Calculations on hole transport in palladium monoselenide (PdSe) (space group P42/m, tetragonal) with r2SCAN with spin–orbit coupling (remark: The undoped crystal's own electrons and holes change the coefficient by 10 μV/K or more up to 10²⁰ per cm³ at 300 K, up to 10²¹ at 600 K and up to 10²¹ at 900 K, and the second set's often at heavier doping and lower temperature too. Those values, of which some even have their sign reversed, hang on the overlap, and on giving electrons and holes the same relaxation time. r2SCAN can close a real gap. HSE06 gives these bands a gap of 0.29 eV) yield a highest power factor over relaxation time (300 K) of 10 ×10¹⁰ W/(m K² s), a highest power factor over relaxation time (600 K) of 17 ×10¹⁰ W/(m K² s) and a highest power factor over relaxation time (900 K) of 12 ×10¹⁰ W/(m K² s). With HSE06 with spin–orbit coupling, we obtain for hole transport in potassium monophosphide (KP) (space group P212121, orthorhombic) a highest power factor over relaxation time (300 K) of 8.0 ×10¹⁰ W/(m K² s), a highest power factor over relaxation time (600 K) of 24 ×10¹⁰ W/(m K² s) and a highest power factor over relaxation time (900 K) of 44 ×10¹⁰ W/(m K² s). With HSE06 with spin–orbit coupling, we obtain for electrons as charge carriers in CdHgS2 (space group P3m1, trigonal) a highest power factor over relaxation time (300 K) of 1.3 ×10¹⁰ W/(m K² s), a highest power factor over relaxation time (600 K) of 3.6 ×10¹⁰ W/(m K² s) and a highest power factor over relaxation time (900 K) of 6.6 ×10¹⁰ W/(m K² s). Calculations on electrons as charge carriers in S2TeZn3 (space group Cc, monoclinic) with HSE06 with spin–orbit coupling yield a highest power factor over relaxation time (300 K) of 1.7 ×10¹⁰ W/(m K² s), a highest power factor over relaxation time (600 K) of 4.5 ×10¹⁰ W/(m K² s) and a highest power factor over relaxation time (900 K) of 8.1 ×10¹⁰ W/(m K² s). With HSE06 with spin–orbit coupling, we obtain for electrons as charge carriers in CaO8Si3Zn (space group P-1, triclinic) a highest power factor over relaxation time (300 K) of 2.9 ×10¹⁰ W/(m K² s), a highest power factor over relaxation time (600 K) of 8.1 ×10¹⁰ W/(m K² s) and a highest power factor over relaxation time (900 K) of 15 ×10¹⁰ W/(m K² s). With HSE06 with spin–orbit coupling, we obtain for electrons as charge carriers in tungstyl chloride (WO2Cl2) (space group Pmc21, orthorhombic) a highest power factor over relaxation time (300 K) of 7.7 ×10¹⁰ W/(m K² s), a highest power factor over relaxation time (600 K) of 15 ×10¹⁰ W/(m K² s) and a highest power factor over relaxation time (900 K) of 22 ×10¹⁰ W/(m K² s). With r2SCAN with spin–orbit coupling, we obtain for hole transport in BaGaO5Ta (space group C2/c, monoclinic) a highest power factor over relaxation time (300 K) of 12 ×10¹⁰ W/(m K² s), a highest power factor over relaxation time (600 K) of 17 ×10¹⁰ W/(m K² s) and a highest power factor over relaxation time (900 K) of 21 ×10¹⁰ W/(m K² s). With r2SCAN with spin–orbit coupling, we obtain for hole transport in indium β-alumina (Al11InO17) a highest power factor over relaxation time (300 K) of 9.5 ×10¹⁰ W/(m K² s), a highest power factor over relaxation time (600 K) of 12 ×10¹⁰ W/(m K² s) and a highest power factor over relaxation time (900 K) of 12 ×10¹⁰ W/(m K² s). With r2SCAN with spin–orbit coupling, we obtain for electrons as charge carriers in AgRb2S4Ta (space group Fddd, orthorhombic) a highest power factor over relaxation time (300 K) of 10 ×10¹⁰ W/(m K² s), a highest power factor over relaxation time (600 K) of 11 ×10¹⁰ W/(m K² s) and a highest power factor over relaxation time (900 K) of 12 ×10¹⁰ W/(m K² s). Calculations on hole transport in Cs2F6Pd (space group Fm-3m, cubic) with r2SCAN with spin–orbit coupling (remark: The holes are so heavy that they may hop rather than move in bands, which the calculation assumes) yield a highest power factor over relaxation time (300 K) of 1.3 ×10¹⁰ W/(m K² s), a highest power factor over relaxation time (600 K) of 2.6 ×10¹⁰ W/(m K² s) and a highest power factor over relaxation time (900 K) of 3.3 ×10¹⁰ W/(m K² s). With r2SCAN with spin–orbit coupling, we obtain for electrons as charge carriers in sodium tetrafluoroaurate(III) (NaAuF4) (space group I4/mcm, tetragonal) a highest power factor over relaxation time (300 K) of 24 ×10¹⁰ W/(m K² s), a highest power factor over relaxation time (600 K) of 34 ×10¹⁰ W/(m K² s) and a highest power factor over relaxation time (900 K) of 33 ×10¹⁰ W/(m K² s). With r2SCAN with spin–orbit coupling, we obtain for electrons as charge carriers in disilver selenide (Ag2Se) (space group Pnma, orthorhombic) (remark: The undoped crystal's own electrons and holes change the coefficient by 10 μV/K or more up to 10¹⁹ per cm³ at 300 K, up to 10²⁰ at 600 K and up to 10²⁰ at 900 K, and the second set's often at heavier doping and lower temperature too. Those values, of which some even have their sign reversed, hang on the gap, and on giving electrons and holes the same relaxation time. r2SCAN usually makes a gap too narrow. HSE06 gives these bands a gap of 0.28 eV) a highest power factor over relaxation time (300 K) of 3.9 ×10¹⁰ W/(m K² s), a highest power factor over relaxation time (600 K) of 7.2 ×10¹⁰ W/(m K² s) and a highest power factor over relaxation time (900 K) of 13 ×10¹⁰ W/(m K² s). Calculations on hole transport in zinc germanium dinitride (ZnGeN2) (space group I-42d, tetragonal) with r2SCAN with spin–orbit coupling yield a highest power factor over relaxation time (with a coefficient of at least 100 microvolt per K, 300 K) of 19 ×10¹⁰ W/(m K² s). Calculations on electrons as charge carriers in cesium tetrafluoroaurate(III) (CsAuF4) (space group Immm, orthorhombic) with HSE06 with spin–orbit coupling yield a highest power factor over relaxation time (300 K) of 15 ×10¹⁰ W/(m K² s), a highest power factor over relaxation time (600 K) of 15 ×10¹⁰ W/(m K² s) and a highest power factor over relaxation time (900 K) of 13 ×10¹⁰ W/(m K² s). Calculations on hole transport in Ag2CdSiTe4 (space group I-42m, tetragonal) with r2SCAN with spin–orbit coupling (remark: The undoped crystal's own electrons and holes change the coefficient by 10 μV/K or more up to 10¹⁸ per cm³ at 600 K and up to 10¹⁹ at 900 K, and the second set's often at heavier doping and lower temperature too. Those values, of which some even have their sign reversed, hang on the gap, and on giving electrons and holes the same relaxation time. r2SCAN usually makes a gap too narrow. HSE06 gives these bands a gap of 0.90 eV) yield a highest power factor over relaxation time (with a coefficient of at least 100 microvolt per K, 300 K) of 5.4 ×10¹⁰ W/(m K² s) and a highest power factor over relaxation time (with a coefficient of at least 100 microvolt per K, 600 K) of 27 ×10¹⁰ W/(m K² s). Calculations on holes in WMo3Te2S6 (space group P-6m2) with r2SCAN with spin–orbit coupling (remark: The undoped crystal's own electrons and holes change the coefficient by 10 μV/K or more up to 10²⁰ per cm³ at 300 K, up to 10²⁰ at 600 K and up to 10²¹ at 900 K, and the second set's often at heavier doping and lower temperature too. Those values, of which some even have their sign reversed, hang on the overlap, and on giving electrons and holes the same relaxation time. r2SCAN can close a real gap) yield a highest power factor over relaxation time (300 K) of 2.5 ×10¹⁰ W/(m K² s), a highest power factor over relaxation time (600 K) of 4.2 ×10¹⁰ W/(m K² s) and a highest power factor over relaxation time (900 K) of 4.6 ×10¹⁰ W/(m K² s). With HSE06 with spin–orbit coupling, we obtain for hole transport in O11SrTa2V2 (space group Cm, monoclinic) a highest power factor over relaxation time (300 K) of 9.2 ×10¹⁰ W/(m K² s), a highest power factor over relaxation time (600 K) of 21 ×10¹⁰ W/(m K² s) and a highest power factor over relaxation time (900 K) of 28 ×10¹⁰ W/(m K² s). Calculations on electrons in GeSi7O16 (space group P3121) with r2SCAN with spin–orbit coupling yield a highest power factor over relaxation time (300 K) of 2.9 ×10¹⁰ W/(m K² s), a highest power factor over relaxation time (600 K) of 8.6 ×10¹⁰ W/(m K² s) and a highest power factor over relaxation time (900 K) of 14 ×10¹⁰ W/(m K² s). With r2SCAN with spin–orbit coupling, we obtain for electrons as charge carriers in CaLiSb (space group Pnma, orthorhombic) (remark: The undoped crystal's own electrons and holes change the coefficient by 10 μV/K or more up to 10¹⁸ per cm³ at 900 K, and the second set's often at heavier doping and lower temperature too. Those values hang on the gap, and on giving electrons and holes the same relaxation time. r2SCAN usually makes a gap too narrow. HSE06 gives these bands a gap of 1.06 eV) a highest power factor over relaxation time (300 K) of 14 ×10¹⁰ W/(m K² s), a highest power factor over relaxation time (600 K) of 37 ×10¹⁰ W/(m K² s) and a highest power factor over relaxation time (900 K) of 60 ×10¹⁰ W/(m K² s). With HSE06 with spin–orbit coupling, we obtain for holes in famatinite Cu3SbS4 (space group I-42m) a highest power factor over relaxation time (300 K) of 17 ×10¹⁰ W/(m K² s), a highest power factor over relaxation time (600 K) of 46 ×10¹⁰ W/(m K² s) and a highest power factor over relaxation time (900 K) of 79 ×10¹⁰ W/(m K² s). Calculations on hole transport in AgBaNbS4 (space group P21/m, monoclinic) with HSE06 with spin–orbit coupling yield a highest power factor over relaxation time (300 K) of 10 ×10¹⁰ W/(m K² s), a highest power factor over relaxation time (600 K) of 27 ×10¹⁰ W/(m K² s) and a highest power factor over relaxation time (900 K) of 36 ×10¹⁰ W/(m K² s). Calculations on electrons as charge carriers in Al2CS (space group I-42d, tetragonal) with HSE06 with spin–orbit coupling yield a highest power factor over relaxation time (with a coefficient of at least 100 microvolt per K, 300 K) of 2.5 ×10¹⁰ W/(m K² s), a highest power factor over relaxation time (with a coefficient of at least 100 microvolt per K, 600 K) of 12 ×10¹⁰ W/(m K² s) and a highest power factor over relaxation time (with a coefficient of at least 100 microvolt per K, 900 K) of 30 ×10¹⁰ W/(m K² s). With HSE06 with spin–orbit coupling, we obtain for electrons as charge carriers in Cu2Se3SnTeZn (space group Cm, monoclinic) a highest power factor over relaxation time (with a coefficient of at least 100 microvolt per K, 300 K) of 2.4 ×10¹⁰ W/(m K² s), a highest power factor over relaxation time (with a coefficient of at least 100 microvolt per K, 600 K) of 9.2 ×10¹⁰ W/(m K² s) and a highest power factor over relaxation time (with a coefficient of at least 100 microvolt per K, 900 K) of 20 ×10¹⁰ W/(m K² s). Calculations on electrons as charge carriers in BaMg2Pb2 (space group P4/nmm, tetragonal) with r2SCAN with spin–orbit coupling (remark: The undoped crystal's own electrons and holes change the coefficient by 10 μV/K or more up to 10²⁰ per cm³ at 300 K, up to 10²¹ at 600 K and up to 10²¹ at 900 K, and the second set's often at heavier doping and lower temperature too. Those values hang on the overlap, and on giving electrons and holes the same relaxation time. r2SCAN can close a real gap. HSE06 gives these bands no gap) yield a highest power factor over relaxation time (600 K) of 30 ×10¹⁰ W/(m K² s) and a highest power factor over relaxation time (900 K) of 41 ×10¹⁰ W/(m K² s). Calculations on electrons as charge carriers in AsCuGeS (space group R3m, rhombohedral) with r2SCAN with spin–orbit coupling (remark: The undoped crystal's own electrons and holes change the coefficient by 10 μV/K or more up to 10¹⁹ per cm³ at 300 K, up to 10²⁰ at 600 K and up to 10²⁰ at 900 K, and the second set's often at heavier doping and lower temperature too. Those values hang on the overlap, and on giving electrons and holes the same relaxation time. r2SCAN can close a real gap. HSE06 gives these bands a gap of 0.40 eV) yield a highest power factor over relaxation time (with a coefficient of at least 100 microvolt per K, 300 K) of 10 ×10¹⁰ W/(m K² s), a highest power factor over relaxation time (with a coefficient of at least 100 microvolt per K, 600 K) of 30 ×10¹⁰ W/(m K² s) and a highest power factor over relaxation time (with a coefficient of at least 100 microvolt per K, 900 K) of 58 ×10¹⁰ W/(m K² s). With r2SCAN with spin–orbit coupling, we obtain for hole transport in lithium niobite (LiNbO2) (space group P63/mmc, hexagonal) a highest power factor over relaxation time (300 K) of 4.3 ×10¹⁰ W/(m K² s), a highest power factor over relaxation time (600 K) of 11 ×10¹⁰ W/(m K² s) and a highest power factor over relaxation time (900 K) of 20 ×10¹⁰ W/(m K² s). Calculations on holes in AgMgInSe3 (space group Cm) with HSE06 with spin–orbit coupling yield a highest power factor over relaxation time (300 K) of 13 ×10¹⁰ W/(m K² s), a highest power factor over relaxation time (600 K) of 25 ×10¹⁰ W/(m K² s) and a highest power factor over relaxation time (900 K) of 34 ×10¹⁰ W/(m K² s). With HSE06 with spin–orbit coupling, we obtain for hole transport in Be5Se2Te3 (space group I-4m2, tetragonal) a highest power factor over relaxation time (with a coefficient of at least 100 microvolt per K, 300 K) of 2.9 ×10¹⁰ W/(m K² s) and a highest power factor over relaxation time (with a coefficient of at least 100 microvolt per K, 600 K) of 14 ×10¹⁰ W/(m K² s). With HSE06 with spin–orbit coupling, we obtain for electrons as charge carriers in BaO5Sr4 (space group C2/m, monoclinic) a highest power factor over relaxation time (300 K) of 10 ×10¹⁰ W/(m K² s), a highest power factor over relaxation time (600 K) of 30 ×10¹⁰ W/(m K² s) and a highest power factor over relaxation time (900 K) of 52 ×10¹⁰ W/(m K² s). With r2SCAN with spin–orbit coupling, we obtain for electrons in AgCu2SbS4 (space group I-42m) (remark: The undoped crystal's own electrons and holes change the coefficient by 10 μV/K or more up to 10¹⁸ per cm³ at 300 K, up to 10¹⁹ at 600 K and up to 10²⁰ at 900 K, and the second set's often at heavier doping and lower temperature too. Those values hang on the gap, and on giving electrons and holes the same relaxation time. r2SCAN usually makes a gap too narrow. HSE06 gives these bands a gap of 0.72 eV) a highest power factor over relaxation time (with a coefficient of at least 100 microvolt per K, 600 K) of 14 ×10¹⁰ W/(m K² s). With r2SCAN with spin–orbit coupling, we obtain for electrons as charge carriers in Cu2Se3Si (space group Cc, monoclinic) (remark: The undoped crystal's own electrons and holes change the coefficient by 10 μV/K or more up to 10¹⁸ per cm³ at 900 K, and the second set's often at heavier doping and lower temperature too. Those values hang on the gap, and on giving electrons and holes the same relaxation time. r2SCAN usually makes a gap too narrow. HSE06 gives these bands a gap of 1.37 eV) a highest power factor over relaxation time (300 K) of 7.1 ×10¹⁰ W/(m K² s), a highest power factor over relaxation time (600 K) of 18 ×10¹⁰ W/(m K² s) and a highest power factor over relaxation time (900 K) of 26 ×10¹⁰ W/(m K² s). With r2SCAN with spin–orbit coupling, we obtain for electrons as charge carriers in beta-beryllium dihydroxide a highest power factor over relaxation time (300 K) of 3.0 ×10¹⁰ W/(m K² s), a highest power factor over relaxation time (600 K) of 8.5 ×10¹⁰ W/(m K² s) and a highest power factor over relaxation time (900 K) of 15 ×10¹⁰ W/(m K² s).